First-principles data

- Rh₃PtSn in No. 2: DFT-r2SCAN volume of the unit cell (10 atoms) 152.0 Å³
- cubic STO in No. 221: DFT-PBE volume of the unit cell (5 atoms) 60.85 Å³
- Ra₂AlNbO₆ in No. 225: DFT-r2SCAN volume of the unit cell (40 atoms) 530.8 Å³
- LuAgTe₂ in No. 164: DFT-HSE06 volume of the unit cell 112.9 Å³, number of atoms in the cell 4
- NaLi₂H₃ in No. 164: r²SCANh volume of the unit cell (6 atoms) 59.46 Å³
- VTaS₄ in No. 65: DFT-PBEsol volume of the unit cell 219.3 Å³, number of atoms in the cell 12
- Sr₂TeO₅ in No. 33: DFT-r2SCAN volume of the unit cell 447.7 Å³, number of formula units Z 4
- simple cubic bismuth in No. 221: MACE-MPA-0 (machine-learned potential) volume of the unit cell (1 atom) 35.11 Å³
- rocksalt gallium(III) nitride in No. 225: PET-OMat-S (machine-learned potential) volume of the unit cell 78.15 Å³, number of atoms in the cell 8, volume per atom 9.768 Å³
- TiLiB in Cmcm: DFT-r2SCAN volume of the unit cell (Z = 4) 160.5 Å³, volume per atom 13.38 Å³
- Mg₅ZnO₆ in No. 187: PET-OMat-S (machine-learned potential) volume of the unit cell 137.5 Å³, number of formula units Z 1, volume per atom 11.46 Å³
- Co₂OF₃ in No. 74: PBE+U volume of the unit cell 272.4 Å³, number of formula units Z 4
- CdCo₂O₄ (cadmium cobaltite) in No. 227: DFT-r2SCAN volume of the unit cell (56 atoms) 580.7 Å³
- Cs₂B₃C₁₅ in No. 194: DFT-r2SCAN volume of the unit cell 613.6 Å³, number of formula units Z 2, volume per atom 15.34 Å³
- MnPt₁₂Ga₃ in No. 123: DFT-r2SCAN volume of the unit cell 239.0 Å³, number of atoms in the cell 16
- YInCO in R-3m: SOGGA volume of the unit cell (hexagonal axes, Z = 6) 366.5 Å³